[sX-LDA] half-Heusler PtScSb: cell volume = 245.0 Å³, number of formula units Z = 4
[PET-OMAD-S (machine-learned potential)] Cu3PS4 (space group Pmc21): cell volume (16 atoms) = 277.6 Å³
[DFT (r2SCAN)] B2NP (space group Pmc21): cell volume (Z = 2) = 69.46 Å³, volume per atom = 8.682 Å³
[DFT-PBEsol] AlPt₈ (space group I4/mmm): cell volume = 266.4 Å³, number of atoms in the cell = 18, volume per atom = 14.80 Å³
[DFT (r2SCAN)] ZnSnSrSb₂ (space group Cmc2₁): cell volume (Z = 4) = 597.6 Å³
[DFT (r2SCAN)] InIr₃N (space group Pm-3m): cell volume = 70.55 Å³, number of formula units Z = 1
[SevenNet-0 (machine-learned potential)] Hg2STe (space group P3m1): cell volume = 128.1 Å³, number of formula units Z = 1
[PET-MAD-S 1.6 (machine-learned potential)] hexagonal GaP: cell volume (4 atoms) = 80.95 Å³
[r2SCAN+U] Ba2Bi2O5 (space group Pbam): cell volume (Z = 2) = 326.3 Å³
[DFT (r2SCAN)] CuBiOTe (space group P4/nmm): cell volume = 156.3 Å³, number of formula units Z = 2
[DFT (r2SCAN)] ordered In₀.₅Ga₀.₅P₀.₇₅As₀.₂₅ (space group P3m1): cell volume = 188.8 Å³, number of atoms in the cell = 8
[DFT-PBEsol] CuAu₂ (space group Pnma): cell volume (12 atoms) = 185.6 Å³, volume per atom = 15.46 Å³
[r2SCAN+rVV10] Ca₃NF₃ (space group Pm-3m): cell volume = 108.1 Å³, number of atoms in the cell = 7, volume per atom = 15.45 Å³
[revPBE+D3(BJ)] hcp Li (space group P6₃/mmc): cell volume = 34.38 Å³, number of atoms in the cell = 2, volume per atom = 17.19 Å³
[PET-MAD (a learned potential that was trained on r2SCAN), at its own relaxed structure and not DFT's] cubic La2O3 (space group Ia-3): cell volume (80 atoms) = 1456 Å³, volume per atom = 18.20 Å³
[PET-OMAD-S (machine-learned potential)] ordered Hf₀.₂₅Ti₀.₇₅P (space group Pm-3m): cell volume = 125.7 Å³, number of atoms in the cell = 8